r2SCAN predicts that Cu2SiTe2Se [Cmc21] has a formation energy relative to the convex hull of 65 meV per atom, a cohesive energy of 3.41 eV per atom, a crystal density of 5.61 g/cm^3 and an E_form (SOC) of -0.152 eV per atom.